Q: What does r2SCAN give for Na3LiBe2H8 (space group P-3m1)?
A: The CBM effective mass is 0.55 m_0.

Task: estimate the r2SCAN result for Cu2SiO3 (space group Cmc21).
Answer: CBM effective mass 0.77 m_0

Q: What does r2SCAN give for Hf2ZrIr2CuAl3 (space group Amm2)?
A: The cell volume per atom is 17 Å3/atom.

Task: estimate the r2SCAN result for LaIrIn4 (space group Cmcm).
Answer: ε2 at 3 eV excluding the intraband (Drude) term 14 and ε2 at 5 eV excluding the intraband (Drude) term 7.7

Task: estimate the r2SCAN result for Ca2AuN (space group Cmcm).
Answer: ρ 6.16 g/cm^3, E_hull (compound itself excluded from the hull) -39 meV per atom, E_coh 4.02 eV/atom and DOS at EF 0.07 per eV per atom

Task: estimate the r2SCAN result for AgInZrS4 (space group Imma).
Answer: E_above_hull 17 meV per atom, E_coh 4.33 eV/atom and ρ 4.62 g/cm^3

Q: What does r²SCAN+rVV10 give for Ba6AgI5 (space group C2/m)?
A: The ⟨q_Bader⟩(Ag) is -1.97 e, the ⟨q_Bader⟩(Ba) is 1.18 e and the ⟨q_Bader⟩(I) is -1.02 e.

Q: What does r²SCAN+U+rVV10 give for Cs2MnI2Br4 (space group I4/mmm)?
A: The ΔEf is -1.3 eV/atom.

Q: What does r2SCAN give for MgPa2S5 (space group Pbam)?
A: The CBM effective mass is 1.40 m_0.

Task: estimate the a learned potential result for amorphous Ge20As16Ga15Se28.4S20.6.
Answer: mass density 4.221 g/cm^3, atomic number density ρ0 38.504 atoms/nm³ and ⟨CN⟩ 2.993

Q: What does PBEsol+DMFT give for ScFeGe (space group P4/nmm)?
A: The highest long-lived on-site d-electron moment in the paramagnetic (PM) phase is 1.155 Bohr magnetons and the instantaneous d-shell moment (maximum over sites) is 2.027 Bohr magnetons.

Q: What does r2SCAN give for HfNiGe (space group Pnma)?
A: The Hf-site Vzz is -9.39 ×10²¹ V/m², the Hf-site field-gradient asymmetry parameter is 0.29, the magnitude of CQ(Hf) is 765 MHz, the highest Hf NQR frequency is 163 MHz, the Ni-site Vzz is 2.00 ×10²¹ V/m² and the Ni-site field-gradient asymmetry parameter is 0.93.

Task: estimate the HSE06 with spin–orbit coupling result for Zn5Te4Se (space group P3m1).
Answer: σa/τ (undoped, 600 K) 2e-05 ×10¹⁸ per Ω m s and σa/τ (undoped, 900 K) 0.0018 ×10¹⁸ per Ω m s

Q: What does r2SCAN give for Zr3FePd12 (space group P4/mmm)?
A: The magnetic moment is 0.0 Bohr magnetons per atom.

Task: estimate the r²SCAN+rVV10 result for hexagonal Re(10-10)/body-centered cubic W(110).
Answer: work per unit area to separate the interface into two free surfaces 5.95 J/m2, shortest interatomic distance across the interface 2.45 Å and contact potential difference (CPD) -0.183 eV

Q: What does r2SCAN give for Cs3B6H12Se4Br (space group P63mc) (remark: signs depend on the cell's orientation)?
A: The EO coefficient r33 is 0.80 pm/V, the EO coefficient r13 is -0.52 pm/V and the EO coefficient r51 is -0.41 pm/V.